First-principles data

Formula & Space group & Method & Result \\
\hline
rhombohedral DyIrCo2 & #166 & GGA-PBE & unit-cell volume (hexagonal axes) 558.4 Å³; number of formula units Z 9 \\
2H-SiGe & - & r2SCAN meta-GGA & volume of the conventional unit cell 85.80 Å³; number of formula units Z 2 \\